First-principles data

MACE-MPA-0 (machine-learned potential) run on Ti2TaMoPt4Al8 (Fmm2, #42) finished: unit cell volume (Z = 4) = 1007 Å³
SevenNet-l3i5 (machine-learned potential) run on In2BiSe4 (P4/nnc, #126) finished: cell volume V (Z = 4) = 906.6 Å³